{"compound": "BaPd2SnAs", "space_group": "I4/mmm", "method": "r2SCAN", "energy above hull [meV/atom]": 25, "cohesive energy [eV/atom]": 4.09, "states at Fermi level [per eV per atom]": 0.36, "unenhanced Sommerfeld coefficient [mJ/(mol K²)]": 4.25, "density [g/cm³]": 8.00, "formation energy with spin-orbit coupling [eV/atom]": -0.814}
{"compound": "zirconium (Zr)", "space_group": "R-3m", "method": "r2SCAN", "energy above hull [meV/atom]": 43, "cohesive energy [eV/atom]": 5.65, "states at Fermi level [per eV per atom]": 1.02, "unenhanced Sommerfeld coefficient [mJ/(mol K²)]": 2.40, "density [g/cm³]": 6.43, "experimental value": "Zr (P63/mmc): cohesive energy = 6.34 eV per atom, Sommerfeld coefficient = 2.78 mJ/(mol K²) (normal state, critically selected value, low-temperature calorimetry), density = 6490 kg/m³ (343 K)"}
{"compound": "VNiIr", "space_group": "Cm", "method": "r2SCAN", "energy above hull [meV/atom]": 36, "cohesive energy [eV/atom]": 5.87, "states at Fermi level [per eV per atom]": 0.72, "unenhanced Sommerfeld coefficient [mJ/(mol K²)]": 5.07, "density [g/cm³]": 13.28, "formation energy with spin-orbit coupling [eV/atom]": -0.389}
{"compound": "Ca4AgGa", "space_group": "P4/mmm", "method": "r2SCAN", "energy above hull [meV/atom]": 52, "cohesive energy [eV/atom]": 2.61, "states at Fermi level [per eV per atom]": 0.83, "unenhanced Sommerfeld coefficient [mJ/(mol K²)]": 11.82, "density [g/cm³]": 3.06}
{"compound": "ZrRhIr", "space_group": "P6_3/mmc", "method": "r2SCAN", "energy above hull [meV/atom]": 57, "cohesive energy [eV/atom]": 6.88, "states at Fermi level [per eV per atom]": 0.63, "unenhanced Sommerfeld coefficient [mJ/(mol K²)]": 4.47, "density [g/cm³]": 13.29, "formation energy with spin-orbit coupling [eV/atom]": -0.785}
{"compound": "ZrPo", "space_group": "P6_3/mmc", "method": "r2SCAN", "energy above hull [meV/atom]": 212, "cohesive energy [eV/atom]": 4.44, "states at Fermi level [per eV per atom]": 0.33, "unenhanced Sommerfeld coefficient [mJ/(mol K²)]": 1.58, "density [g/cm³]": 9.53, "formation energy with spin-orbit coupling [eV/atom]": -0.389}
{"compound": "Zr2Co2In", "space_group": "Cmmm", "method": "r2SCAN", "energy above hull [meV/atom]": 27, "cohesive energy [eV/atom]": 4.97, "states at Fermi level [per eV per atom]": 0.51, "unenhanced Sommerfeld coefficient [mJ/(mol K²)]": 6.05, "density [g/cm³]": 7.78}
{"compound": "YNiGa5", "space_group": "P4/mmm", "method": "r2SCAN", "energy above hull [meV/atom]": 23, "cohesive energy [eV/atom]": 3.76, "states at Fermi level [per eV per atom]": 0.37, "unenhanced Sommerfeld coefficient [mJ/(mol K²)]": 6.02, "density [g/cm³]": 6.85}
{"compound": "Cu3MoS4", "space_group": "P-43m", "method": "r2SCAN", "energy above hull [meV/atom]": 83, "cohesive energy [eV/atom]": 4.09, "states at Fermi level [per eV per atom]": 0.67, "unenhanced Sommerfeld coefficient [mJ/(mol K²)]": 12.72, "density [g/cm³]": 4.25}
{"compound": "Sc2NiSn2", "space_group": "C2/m", "method": "r2SCAN", "energy above hull [meV/atom]": 43, "cohesive energy [eV/atom]": 4.47, "states at Fermi level [per eV per atom]": 0.77, "unenhanced Sommerfeld coefficient [mJ/(mol K²)]": 9.15, "density [g/cm³]": 6.28, "formation energy with spin-orbit coupling [eV/atom]": -0.623}
{"compound": "Sc2Pt2Al", "space_group": "C2/c", "method": "r2SCAN", "energy above hull [meV/atom]": 81, "cohesive energy [eV/atom]": 5.79, "states at Fermi level [per eV per atom]": 0.57, "unenhanced Sommerfeld coefficient [mJ/(mol K²)]": 6.75, "density [g/cm³]": 9.22, "formation energy with spin-orbit coupling [eV/atom]": -1.178}
{"compound": "Ni2Fe3Ti(PO4)6", "space_group": "R3", "method": "r²SCAN+U", "energy above hull [meV/atom]": 40, "states at Fermi level [per eV per atom]": 0.26, "unenhanced Sommerfeld coefficient [mJ/(mol K²)]": 22.0, "density [g/cm³]": 3.49}
{"compound": "Y3Ni3Ga8", "space_group": "C2/m", "method": "r2SCAN", "energy above hull [meV/atom]": 63, "cohesive energy [eV/atom]": 4.10, "states at Fermi level [per eV per atom]": 0.36, "unenhanced Sommerfeld coefficient [mJ/(mol K²)]": 12.0, "density [g/cm³]": 7.03}
{"compound": "TaWNi14", "space_group": "P4/mmm", "method": "r2SCAN", "energy above hull [meV/atom]": 35, "cohesive energy [eV/atom]": 5.14, "states at Fermi level [per eV per atom]": 0.79, "unenhanced Sommerfeld coefficient [mJ/(mol K²)]": 29.6, "density [g/cm³]": 11.03, "formation energy with spin-orbit coupling [eV/atom]": -0.070}
{"compound": "Ti3Fe8Si", "space_group": "R3m", "method": "r2SCAN", "energy above hull [meV/atom]": 126, "cohesive energy [eV/atom]": 4.84, "states at Fermi level [per eV per atom]": 0.56, "unenhanced Sommerfeld coefficient [mJ/(mol K²)]": 15.8, "density [g/cm³]": 6.61}
{"compound": "Fe2CoRhN", "space_group": "P4/mmm", "method": "r2SCAN", "energy above hull [meV/atom]": 76, "cohesive energy [eV/atom]": 4.97, "states at Fermi level [per eV per atom]": 0.54, "unenhanced Sommerfeld coefficient [mJ/(mol K²)]": 6.40, "density [g/cm³]": 8.59}
{"compound": "TaNb5C6", "space_group": "C2/m", "method": "r2SCAN", "energy above hull [meV/atom]": 10, "cohesive energy [eV/atom]": 7.80, "states at Fermi level [per eV per atom]": 0.33, "unenhanced Sommerfeld coefficient [mJ/(mol K²)]": 9.2, "density [g/cm³]": 8.84, "formation energy with spin-orbit coupling [eV/atom]": -0.646}
{"compound": "Ba2La4Sb3O2", "space_group": "I4/mmm", "method": "r²SCAN+rVV10", "energy above hull [meV/atom]": 30, "cohesive energy [eV/atom]": 5.23, "states at Fermi level [per eV per atom]": 0.35, "unenhanced Sommerfeld coefficient [mJ/(mol K²)]": 9.0, "density [g/cm³]": 6.12, "formation energy with spin-orbit coupling [eV/atom]": -2.005}
{"compound": "Bi2CuIrO8", "space_group": "Cmmm", "method": "r²SCAN+U", "energy above hull [meV/atom]": 68, "states at Fermi level [per eV per atom]": 0.18, "unenhanced Sommerfeld coefficient [mJ/(mol K²)]": 4.9, "density [g/cm³]": 8.96, "formation energy with spin-orbit coupling [eV/atom]": -0.867}
{"compound": "FeNb4S8", "space_group": "C2/m", "method": "r²SCAN+rVV10", "energy above hull [meV/atom]": 29, "cohesive energy [eV/atom]": 5.56, "states at Fermi level [per eV per atom]": 0.39, "unenhanced Sommerfeld coefficient [mJ/(mol K²)]": 12.0, "density [g/cm³]": 4.87}
{"compound": "Ca3Au2Zn", "space_group": "P4/mmm", "method": "r2SCAN", "energy above hull [meV/atom]": 62, "cohesive energy [eV/atom]": 3.04, "states at Fermi level [per eV per atom]": 0.70, "unenhanced Sommerfeld coefficient [mJ/(mol K²)]": 9.90, "density [g/cm³]": 6.76, "formation energy with spin-orbit coupling [eV/atom]": -0.620}
{"compound": "K3CePa2O9", "space_group": "P-3m1", "method": "r2SCAN", "energy above hull [meV/atom]": 70, "cohesive energy [eV/atom]": 6.08, "states at Fermi level [per eV per atom]": 0.54, "unenhanced Sommerfeld coefficient [mJ/(mol K²)]": 19.1, "density [g/cm³]": 5.77, "formation energy with spin-orbit coupling [eV/atom]": -3.124}
{"compound": "La6Ir3Au", "space_group": "P21/m", "method": "r2SCAN", "energy above hull [meV/atom]": 2, "cohesive energy [eV/atom]": 5.61, "states at Fermi level [per eV per atom]": 0.61, "unenhanced Sommerfeld coefficient [mJ/(mol K²)]": 14.3, "density [g/cm³]": 8.91, "formation energy with spin-orbit coupling [eV/atom]": -0.754}
{"compound": "La3Ag2", "space_group": "P4/mmm", "method": "r2SCAN", "energy above hull [meV/atom]": 4, "cohesive energy [eV/atom]": 3.72, "states at Fermi level [per eV per atom]": 0.91, "unenhanced Sommerfeld coefficient [mJ/(mol K²)]": 10.65, "density [g/cm³]": 7.02}
{"compound": "Sc6AgTe2", "space_group": "P-62m", "method": "r2SCAN", "energy above hull [meV/atom]": 20, "cohesive energy [eV/atom]": 4.17, "states at Fermi level [per eV per atom]": 0.90, "unenhanced Sommerfeld coefficient [mJ/(mol K²)]": 19.17, "density [g/cm³]": 5.15, "formation energy with spin-orbit coupling [eV/atom]": -0.657}
{"compound": "SrCaIrSi", "space_group": "R3m", "method": "r²SCAN+rVV10", "energy above hull [meV/atom]": 56, "cohesive energy [eV/atom]": 4.75, "states at Fermi level [per eV per atom]": 0.85, "unenhanced Sommerfeld coefficient [mJ/(mol K²)]": 7.96, "density [g/cm³]": 4.95, "formation energy with spin-orbit coupling [eV/atom]": -0.603}
{"compound": "Sc5ZrCo6", "space_group": "Cmmm", "method": "r2SCAN", "energy above hull [meV/atom]": 0.0, "cohesive energy [eV/atom]": 4.83, "states at Fermi level [per eV per atom]": 0.36, "unenhanced Sommerfeld coefficient [mJ/(mol K²)]": 10.3, "density [g/cm³]": 5.93}
{"compound": "Ba4As2P", "space_group": "I-42d", "method": "r²SCAN+rVV10", "energy above hull [meV/atom]": 53, "cohesive energy [eV/atom]": 3.94, "states at Fermi level [per eV per atom]": 1.06, "unenhanced Sommerfeld coefficient [mJ/(mol K²)]": 17.57, "density [g/cm³]": 5.08}
{"compound": "Na3CeF8", "space_group": "Pm-3m", "method": "r2SCAN", "energy above hull [meV/atom]": 50, "cohesive energy [eV/atom]": 4.33, "states at Fermi level [per eV per atom]": 0.63, "unenhanced Sommerfeld coefficient [mJ/(mol K²)]": 17.8, "density [g/cm³]": 3.73}
{"compound": "LaEuTe2", "space_group": "R-3m", "method": "r²SCAN+rVV10", "energy above hull [meV/atom]": 9, "cohesive energy [eV/atom]": 4.81, "states at Fermi level [per eV per atom]": 0.49, "unenhanced Sommerfeld coefficient [mJ/(mol K²)]": 4.64, "density [g/cm³]": 6.71, "formation energy with spin-orbit coupling [eV/atom]": -1.891}
{"compound": "NiTa3S6", "space_group": "P6_322", "method": "r2SCAN", "energy above hull [meV/atom]": 0.0, "cohesive energy [eV/atom]": 5.78, "states at Fermi level [per eV per atom]": 0.25, "unenhanced Sommerfeld coefficient [mJ/(mol K²)]": 5.9, "density [g/cm³]": 7.61, "formation energy with spin-orbit coupling [eV/atom]": -1.146}
{"compound": "TaFeRhPt", "space_group": "Pmmm", "method": "r2SCAN", "energy above hull [meV/atom]": 16, "cohesive energy [eV/atom]": 6.46, "states at Fermi level [per eV per atom]": 0.30, "unenhanced Sommerfeld coefficient [mJ/(mol K²)]": 2.80, "density [g/cm³]": 15.4, "formation energy with spin-orbit coupling [eV/atom]": -0.529}